formula; space group; case; method; remark; result; lab value
Mg3Cu5; Cmmm; -; DFT-r2SCAN; -; "absorption of a small sphere in water (400 to 700 nm) 19 μm²/μm³; absorption of a small sphere in water (700 to 1350 nm) 1.5 μm²/μm³"; -
CoSnF4; P-1; -; r2SCAN+U; -; "Neel temperature 28 K; mean field temperature 49 K; Curie Weiss temperature -51 K; magnon bandwidth 8.8 meV; fastest magnon speed 3.7 km/s; slowest magnon speed 1.4 km/s"; -
Rb2MnO4; Pnma; -; r2SCAN+U; -; "electron mass (along b) 3.7 m_e; electron mass (along a) 4.5 m_e; electron mass (along c) 11 m_e"; -
zirconium digermanide (131); Cmcm; -; the study of adsorption in the RPA (on RPBE's orbitals and structures); -; energy of CO on one atom less that at its best other site, in the RPA -0.20 eV; -
ordered MgZr₀.₅Ti₀.₅; P4mm; -; PET-OMAD-S (machine-learned potential); -; formation energy 0.03 eV per atom; -
Na2UO4; P2/m; -; r2SCAN+rVV10; -; formation energy -2.80 eV per atom; Na2UO4 (α, Pbam): formation enthalpy -452.5 kcal/mol (298 K)
rhombohedral KYS₂(101̄4) with a monoclinic BaTi₂O₅(101̄) overlayer; -; -; r2SCAN+rVV10; -; "work of separation 1.25 J/m²; shortest distance across 2.19 Å; interface dipole -0.421 eV"; -
CsKTl2Cl8; I-4; -; r2SCAN+rVV10; -; "energy above hull 32 meV/atom; cohesive energy 2.83 eV/atom; density 3.70 g/cm³; formation energy with spin-orbit coupling -1.415 eV/atom"; -
F₈H₂PdTl; P1̄; -; r2SCAN+rVV10; -; sizes of spin moments (with spin-orbit coupling, Pd) 0.55 μB; -
Ni₃W; Pmmn; -; DFT-r2SCAN; -; "shear modulus 106 GPa; Young's modulus 282 GPa; Poisson ratio 0.33; density 12.9 g/cm³; hydrostatic bulk modulus 273 GPa; universal anisotropy index 0.50"; -
Cd₂ClP₃; C2/c; at a temperature of 300 K; DFT-r2SCAN; -; "frequency below which heat is carried (50%) 34 cm-1; frequency below which heat is carried (90%) 156 cm-1"; -
K2HfCl2I4; C2/m; +2.4% uniaxial strain along [001], other dimensions held; G0W0+BSE; -; "binding energy of the lowest direct exciton 1.064 eV; energy of the lowest bright exciton 3.517 eV; refractive index at 589 nm with excitons 1.953"; -
At₃CsMg; P6₃/mmc; -; r2SCAN+rVV10; -; "nearest neighbours (Mg–At) 3.01 Å; nearest neighbours (Cs–At) 4.19 Å"; -
Ge₄Si₃Sn₅; P3m1; -; DFT-PBEsol; -; volume 26.6 Å³ per atom; -
Ni₂P₄Sr; Fddd; -; DFT-r2SCAN; -; "mean Bader charge (Sr) 1.46 e; mean Bader charge (Ni) 0.05 e; mean Bader charge (P) -0.39 e"; -
ordered Hf₀.₅Zr₀.₅C; P4/mmm; -; DFT-r2SCAN; -; "field gradient Vzz (Hf) -0.33 ×10²¹ V/m²; field gradient's asymmetry (Hf) 0.00; quadrupole coupling size (Hf) 26.9 MHz; highest NQR line (Hf) 5.77 MHz; field gradient Vzz (Zr) 0.15 ×10²¹ V/m²; field gradient's asymmetry (Zr) 0.00"; -
tetragonal palladium sulfide; -; electrons in the conduction band; r2SCAN + spin-orbit coupling; The undoped crystal's own electrons and holes change the coefficient by 10 μV/K or more up to 10¹⁸ per cm³ at 300 K, up to 10¹⁹ at 600 K and up to 10²⁰ at 900 K, and the second set's often at heavier doping and lower temperature too. Those values hang on the gap, and on giving electrons and holes the same relaxation time. r2SCAN usually makes a gap too narrow. HSE06 gives these bands a gap of 0.87 eV; "highest power factor over relaxation time (300 K) 2.6 ×10¹⁰ W/(m K² s); highest power factor over relaxation time (600 K) 8.3 ×10¹⁰ W/(m K² s); highest power factor over relaxation time (900 K) 22 ×10¹⁰ W/(m K² s)"; -
C₁₄H₂₄CoN₂O₁₅As₄; C2/c; -; rVV10; -; magnetic moment 0.05 μB per atom; -
LaAg2As2; I4/mmm; -; DFT-r2SCAN; -; "plasma frequency 4.28 eV; rms Fermi velocity 5.93 ×10⁵ m/s; resistivity times mean free path 17.2 ×10⁻¹⁶ Ω m²; lowest plasma frequency 3.11 eV; highest plasma frequency 5.98 eV; resistivity times mean free path along best axis 9.61 ×10⁻¹⁶ Ω m²"; -
wurtzite zinc oxide; P6₃mc; (Na_Zn–V_Zn) defect complex; DFT-HSE06; "the host may rearrange around Na_Zn–v_Zn(0); shallow levels aren't counted"; highest stable charge 0 e; -
AgBaSe₃Y; Cmcm; Ba_Y center, at the allowed chemical potentials that minimize its formation energy; r2SCAN+rVV10 with HSE06 band edges; -; formation energy with Fermi level in mid gap 0.28 eV; -
CaIrSr₂; Pnma; -; DFT-r2SCAN; -; "unscreened plasma energy of free electrons 2.18 eV; least unscreened plasma energy over polarisations 2.09 eV; lowest plasmon 7.70 eV; plasmonic quality −ε1/ε2 at 633 nm 0.03; sunlight absorbed by an opaque piece 49 %; daylight through a 10 nm film 35 %"; -
ClFHg₂In₂; Pmc2₁; -; r2SCAN+rVV10; -; formation energy -0.93 eV per atom; -
TaNb2Ge6; C222; -; DFT-r2SCAN; -; mean interband ε2 from 800 to 2500 nm 25; -